ThRhBi intermetallic in F-43m, cubic was studied in HSE06, where its calculated electronic band gap equals 1.02 eV.
Within r²SCAN, ScMg2Pt9 in P4/mmm is found to have a bulk modulus of 210 GPa.
Within r²SCAN+rVV10 with HSE06 band edges, cubic silicon (100) on top of orthorhombic Bi<sub>2</sub>GeO<sub>5</sub> (110), lattice match 2 is found to have a valence band offset (Si relative to Bi<sub>2</sub>GeO<sub>5</sub>) of 2.32 eV and a conduction band offset (Si relative to Bi<sub>2</sub>GeO<sub>5</sub>) of -0.0918 eV.
Within r²SCAN+rVV10, P63/mmc Co(10-11) on I4/m Hf5Te4(110) is found to have an interface separation energy of 2.10 J m⁻², a shortest nearest-neighbor distance across the interface of 2.45 Å and a contact potential V<sub>c</sub> of 1.20 eV.
the cesium copper aluminum fluoride CsCuAlF<sub>6</sub> in Imma, orthorhombic was studied in r²SCAN shifted to the HSE06 gap, where its static refractive index n(0) equals 1.44, its optical dielectric constant equals 2.08, its real refractive index (589 nm) equals 1.45, its Δn (long-wavelength limit) equals 0.039, its birefringence at 589 nm equals 0.043 and its V<sub>d</sub> equals 92.
Within GAM, the sodium bismuth telluride NaBiTe<sub>2</sub> in R-3m, rhombohedral is found to have a formation energy of -0.43 eV per atom.
the calcium mercury fluoride CaHg<sub>4</sub>F<sub>10</sub> in I4/m, tetragonal was studied in r²SCAN, where its effective hole mass parallel to the ab plane equals 10 m_0 and its hole eff. mass (c direction) equals 8.9 m_0.
Ba<sub>5</sub>Al<sub>5</sub>Bi intermetallic in P-6m2, hexagonal was studied in r²SCAN, where its imaginary dielectric function ε<sub>2</sub> (interband only) at 0.5 eV equals 23, its imaginary dielectric function ε<sub>2</sub> (interband only) at 0.75 eV equals 14, its imaginary dielectric function ε<sub>2</sub> (interband only) at 1 eV equals 26, its imaginary dielectric function ε<sub>2</sub> (interband only) at 1.25 eV equals 27, its imaginary dielectric function ε<sub>2</sub> (interband only) at 1.5 eV equals 29 and its imaginary dielectric function ε<sub>2</sub> (interband only) at 2 eV equals 17.